Task: estimate the r²SCAN result for a TiP-type zirconium monoarsenide(10-10) slab (top layer As (out of Zr2As), then 2 Zr (out of Zr2As) and 2 As).
Answer: vertical relaxation of surface arsenic (negative towards the centre of the slab) -0.19 Å

Q: What does r2SCAN+rVV10 give for the (010) surface of MoO3 (space group Cmcm) (ending in O over Mo)?
A: The vertical relaxation of surface oxygen (negative towards the centre of the slab) is 0.01 Å.

Q: What does r²SCAN give for a Sn2Cu5S7(001) slab (space group C2) (top layer a half-occupied layer of Cu, then S)?
A: The vertical relaxation of surface copper (negative towards the centre of the slab) is -0.89 Å.

Q: What does r2SCAN+U+rVV10 give for the (100) surface of MnPdO4 (space group C2/m) (ending in 2 O over MnPd)?
A: The vertical relaxation of surface oxygen (negative towards the centre of the slab) is 0.01 Å.

Task: estimate the r²SCAN result for the (103) surface of La2MgO4 (space group I4/mmm) (ending in half a plane of O over O and La).
Answer: vertical relaxation of surface oxygen (negative towards the centre of the slab) -0.03 Å

Q: What does r²SCAN give for an Al2Mg9Sr(101) slab (space group I4_1/amd) (top layer a half-occupied layer of Al, then 2 Mg)?
A: The vertical relaxation of surface aluminum (negative towards the centre of the slab) is -0.09 Å.

Task: estimate the r²SCAN result for a CrTiC2(0001) slab (space group P6_3/mmc) (top layer a half-occupied layer of Ti, then C).
Answer: vertical relaxation of surface titanium (negative towards the centre of the slab) -0.27 Å

Task: estimate the r²SCAN result for a Cu2SrBaO4(110) slab (space group Amm2) (top layer Cu2SrBaO4, then Cu2SrBaO4).
Answer: vertical relaxation of surface copper (negative towards the centre of the slab) -0.18 Å, vertical relaxation of surface strontium (negative towards the centre of the slab) -0.24 Å and vertical relaxation of surface barium (negative towards the centre of the slab) 0.12 Å

Q: What does r²SCAN give for a LaB2O4Cl(011) slab (space group P-1) (top layer O, then BO)?
A: The vertical relaxation of surface oxygen (negative towards the centre of the slab) is -0.23 Å.

Task: estimate the r2SCAN+rVV10 result for a Tl3SbS4(001) slab (space group P-1) (top layer Tl, then S).
Answer: vertical relaxation of surface thallium (negative towards the centre of the slab) -0.45 Å

Q: What does r²SCAN give for a cubic inverse perovskite Ca3GeO(100) slab (top layer a half-occupied layer of Ca2O, then CaGe) (remark: The ionisation energy lies outside the usual range, so it may be wrong)?
A: The vertical relaxation of surface oxygen (negative towards the centre of the slab) is -0.16 Å.

Q: What does r²SCAN give for an In2F3(20-1) slab (space group C2/m) (top layer F, then In)?
A: The vertical relaxation of surface fluorine (negative towards the centre of the slab) is -0.15 Å.

Q: What does r2SCAN+rVV10 give for a TiBa2S4(010) slab (space group P2_1/m) (top layer S, then Ba2TiS2)?
A: The vertical relaxation of surface sulfur (negative towards the centre of the slab) is -0.10 Å.

Task: estimate the r²SCAN result for a Fe3B2(100) slab (space group P4/mbm) (top layer a half-occupied layer of Fe, then B).
Answer: vertical relaxation of surface iron (negative towards the centre of the slab) -0.04 Å

Q: What does r²SCAN give for the (0001) surface of Li3In2 (space group R-3m) (ending in half a plane of Li over Li and In)?
A: The vertical relaxation of surface lithium (negative towards the centre of the slab) is -0.43 Å.

Q: What does r²SCAN give for a cubic lanthanum aluminium oxide(210) slab (top layer a half-occupied layer of LaO, then AlO2)?
A: The vertical relaxation of surface lanthanum (negative towards the centre of the slab) is -0.14 Å and the vertical relaxation of surface oxygen (negative towards the centre of the slab) is -0.26 Å.

Task: estimate the r²SCAN result for the (30-2) surface of SrZrSi2O7 (space group P21/c) (ending in SrZrSiO4 over O).
Answer: vertical relaxation of surface strontium (negative towards the centre of the slab) -0.21 Å, vertical relaxation of surface zirconium (negative towards the centre of the slab) -0.27 Å and vertical relaxation of surface silicon (negative towards the centre of the slab) -0.48 Å

Q: What does r²SCAN give for a TiYSi(100) slab (space group P4/nmm) (top layer TiYSi, then TiYSi)?
A: The vertical relaxation of surface yttrium (negative towards the centre of the slab) is -0.03 Å, the vertical relaxation of surface titanium (negative towards the centre of the slab) is -0.10 Å and the vertical relaxation of surface silicon (negative towards the centre of the slab) is -0.17 Å.

Q: What does r²SCAN give for a Rb2UO2Cl4·2H2O(001) slab (space group P-1) (top layer OH, then ClH)?
A: The vertical relaxation of surface oxygen (negative towards the centre of the slab) is 0.04 Å and the vertical relaxation of surface hydrogen (negative towards the centre of the slab) is -0.15 Å.

Task: estimate the r²SCAN result for an alpha-Al2BaGe2(001) slab (top layer Ba, then Ge).
Answer: vertical relaxation of surface barium (negative towards the centre of the slab) -0.09 Å